First-principles data

r2SCAN+rVV10 run on Bi4Zr in #121 finished: atomic volume = 30 Å³ per atom
r2SCAN+rVV10 run on C15H30O4 in P1 finished: atomic volume = 7 Å³ per atom